DFT results

Calculations on SrBaCu2As2 in P-3m1 with r²SCAN yield a volume of the unit cell of 142.0 Å³, a number of formula units Z of 1 and a volume per atom of 23.67 Å³.
With GGA-PBEsol, we obtain for ordered CsLaTe0.5Se1.5 in P3m1, #156 a volume of the conventional unit cell of 291.2 Å³ and a number of atoms in the cell of 8.
With HSE06+D3, we obtain for K7AsS2 in Cmcm, #63 a unit-cell volume of 1227 Å³ and a number of atoms in the cell of 40.
With GGA-PBEsol, we obtain for CaFeMnGe2 in I-4m2 a volume of the unit cell (Z = 2) of 162.1 Å³ and a volume per atom of 16.21 Å³.
Calculations on AuO2 in Fd-3m with WC yield a volume of the conventional unit cell of 758.2 Å³ and a number of formula units Z of 16.
Calculations on Cs3Sr2Cl7 in I4/mmm with HSE yield a unit cell volume of 928.8 Å³, a number of formula units Z of 2 and a volume per atom of 38.70 Å³.
Calculations on Ge11Si3 in Cm, #8 with r²SCAN yield a conventional cell volume of 620.5 Å³ and a number of atoms in the cell of 28.
Calculations on Rh3Th in Pm-3m, #221 with vdW-DF3-opt2 yield a unit-cell volume (4 atoms) of 69.00 Å³.
With GGA-PBEsol, we obtain for BiLaO3 in R-3, #148 a unit cell volume (hexagonal axes) of 505.5 Å³, a number of atoms in the cell of 30 and a volume per atom of 16.85 Å³.
Calculations on A15 AuNb3 with PET-OMat-S (machine-learned potential) yield a cell volume (8 atoms) of 144.1 Å³.
Calculations on Lu2PbI2 in R-3m with BEEF-vdW yield a cell volume V (hexagonal axes, 15 atoms) of 556.6 Å³.
Calculations on AuCo3 in Pm-3m, #221 with MACE-MPA-0 (machine-learned potential) yield a cell volume of 50.73 Å³ and a number of atoms in the cell of 4.
With GGA-PBE, we obtain for hexagonal Co2Ge in P63/mmc a cell volume V of 69.37 Å³ and a number of atoms in the cell of 6.
With r²SCAN, we obtain for double perovskite ReBa2LiO6 a unit cell volume (40 atoms) of 536.4 Å³.
With RPBE, we obtain for AlGa3Mn4 in Pmmm, #47 a unit cell volume of 111.5 Å³ and a number of formula units Z of 1.
Calculations on Ac2RuRhGe2 in P-4m2 with GGA-PBEsol yield a unit cell volume of 137.4 Å³, a number of atoms in the cell of 6 and a volume per atom of 22.90 Å³.
With LAK, we obtain for Ta3MoW4 in P4/mmm a volume of the unit cell (Z = 1) of 136.6 Å³.
With HSE, we obtain for Sn3InO in Pm-3m a unit-cell volume of 114.7 Å³, a number of formula units Z of 1 and a volume per atom of 22.94 Å³.
Calculations on Ge6SSe2Te3 in C2/m with PET-OMat-S (machine-learned potential) yield a unit cell volume (Z = 2) of 587.0 Å³.
Calculations on Fe5Co in Cmmm with r²SCAN yield a unit cell volume (12 atoms) of 138.1 Å³ and a volume per atom of 11.51 Å³.
With PW91, we obtain for ordered Na0.5Li0.5NbO3 in R3, #146 a unit cell volume (hexagonal axes, 30 atoms) of 352.8 Å³ and a volume per atom of 11.76 Å³.
With r²SCAN+rVV10, we obtain for La2CoSi in R3m a cell volume V (hexagonal axes) of 323.5 Å³, a number of atoms in the cell of 12 and a volume per atom of 26.96 Å³.
With GGA-PBEsol, we obtain for Sc2S in P4/nmm, #129 a cell volume of 120.0 Å³ and a number of atoms in the cell of 6.
With r²SCAN+U, we obtain for Fe3Cr2Si3O12 in Cc a cell volume V of 1598 Å³ and a number of atoms in the cell of 160.
With r²SCAN+U, we obtain for UTl2Br4F2 in C2/m, #12 a unit cell volume (18 atoms) of 537.7 Å³.
With GGA-PBEsol, we obtain for CaMg7 in P-6m2 a unit cell volume of 196.2 Å³ and a number of formula units Z of 1.
Calculations on 3R-tantalum disulfide with PBE+D3(BJ) yield a unit cell volume (hexagonal axes) of 168.5 Å³ and a number of formula units Z of 3.
Calculations on SnSiO4 in Ima2, #46 with r²SCAN yield a unit-cell volume of 565.7 Å³, a number of formula units Z of 4 and a volume per atom of 23.57 Å³.
Calculations on diiron phosphide in P-62m, #189 with GGA-PBEsol yield a unit cell volume (Z = 3) of 94.86 Å³.
With r²SCAN, we obtain for chalcostibite copper antimony disulfide a unit cell volume (16 atoms) of 335.8 Å³.
Calculations on WC-type MoN in P-6m2 with GGA-PBEsol yield a cell volume (Z = 1) of 19.77 Å³.
Calculations on h-boron nitride with r²SCAN+rVV10 yield a unit-cell volume of 35.39 Å³, a number of atoms in the cell of 4 and a volume per atom of 8.847 Å³.